DFT results

BaSrSSe in R3m, #160 was studied in PBEsol, where its unit cell volume (hexagonal axes) equals 369.0 Å³ and its number of formula units Z equals 3. InMg4LiO6 in P4/nmm, #129 was studied in r²SCAN+rVV10, where its unit cell volume (Z = 2) equals 232.1 Å³. HfZrNb2O8 in I-42m was studied in PBEsol, where its unit cell volume equals 254.6 Å³ and its number of atoms in the cell equals 24. CdAu2SiSe2Te2 in C2, #5 was studied in PET-OMAD-S+D3(BJ) (machine-learned potential), where its cell volume V (16 atoms) equals 395.4 Å³.